crystal & symmetry & method & result \\
\hline
ordered Mg$_{0.5}$Cd$_{0.25}$Zn$_{0.25}$O & #5 & GGA-PBEsol & volume of the unit cell 499.9 Å³; number of atoms in the cell 48; volume per atom 10.42 Å³ \\
ordered Ge$_{0.2}$Si$_{0.8}$ & #44 & CHGNet 0.3.0 (machine-learned potential) & volume of the unit cell 421.2 Å³; number of atoms in the cell 20 \\